{"formula": "CoC6O2N6H8", "sg": "C2/m", "xc": "r²SCAN+rVV10 and HSE06", "remark": "has imaginary modes", "εs": 4}
{"formula": "Ni2IrZn8 intermetallic", "sg": "Cmmm", "xc": "r2SCAN", "Ni 3d projected DOS at the Fermi level (states/eV per Ni atom)": 0.64, "Ir 5d projected DOS at the Fermi level (states/eV per Ir atom)": 0.48, "Zn 3d projected DOS at the Fermi level (states/eV per Zn atom)": 0.009}
{"formula": "Cs2Mo3O9(TeO3)", "sg": "P63", "xc": "r2SCAN", "mn* parallel to the (001) plane [m0]": 2.3}
{"formula": "calcium aluminum phosphide Ca3AlP3", "sg": "Pnma", "case": "vacant P site, multiplicity 4, Wyckoff letter c, fractional position 0.24, 0.25, 0.63", "xc": "r²SCAN with HSE06 band edges", "remark": "further charges may be stable", "ZPL energy for electron capture by the +2 charge state [eV]": 1.02, "Franck–Condon shift for electron capture at charge +2 [eV]": 0.52, "mean phonon energy Eph for capture of an electron by the +2 charge state [meV]": 25, "lower bound on the Huang–Rhys factor S for electron capture in charge state +2": 20.7, "classical electron capture barrier for charge state +2 [eV]": 0.12, "PL peak position for radiative electron capture by the +2 charge state [eV]": 0.50}
{"formula": "fergusonite gadolinium tantalate", "sg": "C2/c", "case": "Sn atom occupying a Ta lattice site, 1/4 substitution", "xc": "PBEsol", "net μ_spin per cell [μ_B]": 27, "maximum spin magnetic moment on a single atom [μ_B]": 6.853}
{"formula": "gallium tantalate", "sg": "Cmmm", "xc": "PBEsol", "remark": "without LO-TO splitting", "top zone-centre optical mode [cm^-1]": 817}
{"formula": "HoRuSi", "sg": "Pnma", "xc": "r2SCAN", "shear elastic modulus [GPa]": 57.6, "Young's modulus (Y) [GPa]": 153, "ν": 0.32, "D_calc [g/cm3]": 9.28, "bulk modulus of elasticity [GPa]": 143, "elastic anisotropy index Aᵁ": 0.65}
{"formula": "VMoN2", "sg": "P-6m2", "xc": "phonons alone in r²SCAN, at 300 K", "electron mean free path λ at 300 K (r2SCAN) [nm]": 6.2}
{"formula": "C22H30O4S2Si2", "sg": "P-1", "xc": "r²SCAN+rVV10", "average Bader charge of Si [e]": 2.96, "average Bader charge of C [e]": -0.33, "average Bader charge of O [e]": -1.38, "average Bader charge of S [e]": 2.63}
{"formula": "Pb2(CO3)(S2O3)", "sg": "Pnma", "xc": "r2SCAN", "electric field gradient Vzz at Pb [×10²¹ V/m²]": -17.5, "Pb quadrupolar asymmetry parameter ηQ": 0.43, "electric field gradient Vzz at C [×10²¹ V/m²]": 2.96, "C quadrupolar asymmetry parameter ηQ": 0.13}
{"formula": "3R-molybdenum disulfide", "sg": "R3m", "xc": "r²SCAN+rVV10", "frequency of the highest phonon mode [cm^-1]": 474, "highest zone-center longitudinal optical phonon frequency [cm^-1]": 471, "⟨ωph⟩ [cm^-1]": 296, "Debye temperature from the first moment of the phonon density of states [K]": 568, "largest gap in the vibrational density of states (VDOS) [cm^-1]": 43, "ZPE [meV atom⁻¹]": 55.1, "expt.": "MoS2 (P63/mmc): Debye temperature = 290 K (calorimetric, fit at T near theta/2)"}
{"formula": "ZnMoO4", "sg": "I41/a", "xc": "r2SCAN", "ΔHf [eV per atom]": -1.9, "expt.": "ZnMoO4 (P-1): formation enthalpy = -1.9687 eV/atom"}
{"formula": "zinc indium sulfide Zn2In2S5", "sg": "P63mc", "xc": "r²SCAN+rVV10", "stiffness matrix element C11 [GPa]": 109, "stiffness matrix element C12 [GPa]": 48.8, "stiffness matrix element C13 [GPa]": 40.0, "stiffness matrix element C33 [GPa]": 94.6, "stiffness matrix element C44 [GPa]": 16.7}
{"formula": "Cu2Al3", "sg": "P-3m1", "case": "+1.2% shear strain between [11-20] and [0001]", "xc": "PET-OMat-S (machine-learned potential)", "lowest zone-centre optic mode frequency (negative when imaginary) [cm^-1]": 117.2}
{"formula": "calcium platinum silicide CaPt4Si2", "sg": "P42/mnm", "xc": "PBEsol", "electrical resistivity due to phonon scattering at 300 K along the least resistive direction, with spin-orbit interaction [uOhm cm]": 21.08, "ratio of the largest to the smallest principal resistivity with spin-orbit coupling (SOC)": 3.76, "Ziman electron-phonon resistivity at 77 K with SOC [uOhm cm]": 7.47, "temperature coefficient of the phonon-limited resistivity at 300 K with spin-orbit coupling [% per K]": 0.361, "Drude relaxation time at 300 K with spin-orbit coupling [fs]": 10.5, "unscreened plasma energy ħω_p (PBEsol, spin-orbit interaction included) [eV]": 3.37}
{"formula": "La3Ag2In9 intermetallic", "sg": "Immm", "xc": "r2SCAN", "bandwidth of hyperbolic dispersion [eV]": 0.00, "average interband contribution to Im(ε) in the 800–2500 nm range": 39}
{"formula": "Zr8Pd3Au intermetallic", "sg": "P4/mmm", "xc": "r2SCAN", "interband part of Im ε(ω) at a photon energy of 3 eV": 13, "interband part of Im ε(ω) at a photon energy of 5 eV": 9.8}
{"formula": "lithium gold sulfide Li3AuS2", "sg": "Ibam", "case": "at a temperature of 300 K", "xc": "r2SCAN", "frequency ω at which the normalized cumulative κL of 100 nm grains reaches 50% [cm^-1]": 44, "frequency ω at which the normalized cumulative κL of 100 nm grains reaches 90% [cm^-1]": 199}
{"formula": "LaCu2(10-11) (P6/mmm) on top of LaRh(010) (Cmcm)", "xc": "r²SCAN+rVV10", "interface separation energy [J m⁻²]": 1.75, "minimum interfacial distance [angstrom]": 2.54, "ΔΦ (film relative to the substrate) [eV]": 0.378}
{"formula": "Zr3Pd4Cu2", "sg": "C2/m", "xc": "r2SCAN", "remark": "metallic, and in good metals electrons carry most of the heat", "Pugh's ductility index (B/G)": 3.03, "compressional wave velocity [km s⁻¹]": 4.89, "transverse sound velocity [km s⁻¹]": 2.34, "Debye-averaged speed of sound [km s⁻¹]": 2.63, "Debye temperature [K]": 308, "κ_min [W/(m K)]": 0.82}
{"formula": "SnH2F2", "sg": "P21", "xc": "r²SCAN+rVV10 shifted to the HSE06 gap", "direct-transition absorption onset at α = 1 × 10⁴ cm⁻¹ [eV]": 5.14, "calculated onset–gap separation (E_onset − E_gap) [eV]": 0.43, "direct-transition absorption onset at α = 10 × 10⁴ cm⁻¹ [eV]": 5.27, "α at 589 nm (direct transitions only) [per μm]": 0.00, "maximum theoretical PV efficiency for a 0.5-micrometer-thick absorber (direct absorption only) [%]": 0.0}
{"formula": "barium vanadium oxide Ba2VO4", "sg": "I4/mmm", "xc": "HSE06", "electronic contribution to the dielectric constant": 4.49, "index of refraction (n)": 2.12, "linear birefringence": 0.017, "reflectance in the transparent region below the gap": 0.129, "optical polarizability [Å³ per formula unit]": 13.6}
{"formula": "beryllium magnesium oxide BeMg3O4", "sg": "I-42m", "xc": "PBEsol", "remark": "doubtful", "reciprocal of the direction-averaged inverse hole effective mass [m0]": 1.062}
{"formula": "BaCa2(CO3)2F2", "sg": "Cmcm", "case": "at 300 K", "xc": "r2SCAN", "single-grain lattice thermal conductivity κl (a axis, 100 nm grain) [W/(m K)]": 1.7, "b-axis κph within one 100 nm crystallite [W/(m K)]": 1.5, "c-axis κph within one 100 nm crystallite [W/(m K)]": 1.9}
{"formula": "Bi3Sb2Te", "sg": "P-3m1", "xc": "TM", "electronic DOS in a window of about ±0.2 eV centered on the Fermi energy [states/eV per atom]": 0.530}
{"formula": "Rb2BeHfSe4", "sg": "Fddd", "xc": "r²SCAN+rVV10 shifted to the HSE06 gap", "refractive index at 589 nm for light polarized along a": 2.31, "RI at 589 nm (along b)": 2.15, "refractive index n in the crystallographic c direction at λ = 589 nm": 2.12}
{"formula": "amorphous In59Ge22W19 oxide", "xc": "r2SCAN", "remark": "a learned potential made the glass", "εs": 13.115}
{"formula": "Zr2Pd3Si4", "sg": "Cmce", "xc": "r2SCAN", "real part ε1 of the complex permittivity for 633 nm light": 4.4, "imaginary permittivity ε″ at 633 nm": 19}
{"formula": "francium potassium hydride Fr2K3H5", "sg": "C2/m", "xc": "r²SCAN+rVV10", "conduction-band effective mass at 2° from [10−1] [m0]": 0.46, "electron effective mass me* along the b direction [m0]": 0.50, "conduction-band effective mass at 21° from [101] [m0]": 0.53}
{"formula": "Hf3Rh2Pd intermetallic", "sg": "Cmmm", "xc": "r2SCAN", "bare conduction-electron plasma energy Ep [eV]": 5.80, "lowest principal unscreened plasma frequency [eV]": 5.27, "lowest-energy plasmon [eV]": 12.12, "quasi-static Q_LSPR (−ε1/ε2) at 633 nm": 0.68, "solar absorptance αs (opaque) [%]": 37, "VLT (10 nm film) [%]": 49}
{"formula": "Ir(001) on Nb2O5(110) (B-type pentoxide structure)", "xc": "r²SCAN+rVV10", "remark": "this method failed a lab check: a work of adhesion's change between two substrates", "work of interfacial separation per unit area [J m⁻²]": 1.39, "W_adh (upper limit 2 × metal surface energy) [J m⁻²]": 1.39, "contact angle [°]": 128}
{"formula": "calcium lead germanide Ca2PbGe2", "sg": "P4/mbm", "case": "(301) face", "xc": "r2SCAN", "vacuum work function [eV]": 3.5}